Simulation summary

[rVV10] vanadium niobium sulfide VNbS4 (No. 187) (remark: doubtful; another spin order may be lower): total spin moment = 1.22 μB/formula unit
[DFT (r2SCAN)] copper iron nitride CuFe5N4 (No. 1): total spin moment = 0.00 μB/formula unit